{"formula": "PbB2O3F2", "sg": "Pba2", "xc": "r2SCAN+rVV10", "elastic shear modulus [GPa]": 53.1, "modulus of elasticity in tension [GPa]": 131}
{"formula": "HfAg", "sg": "P4/nmm", "case": "no spin", "xc": "r²SCAN", "elastic shear modulus [GPa]": 45, "modulus of elasticity in tension [GPa]": 120}